Q: What does r2SCAN+rVV10 give for Ga4In2S9 (Cmc2_1)?
A: The conventional cell volume (60 atoms) is 1291 Å³.

Q: What does PET-OMat-S (machine-learned potential) give for Ni3Co3WTi (Pmm2)?
A: The unit cell volume is 93.25 Å³, the number of formula units Z is 1 and the volume per atom is 11.66 Å³.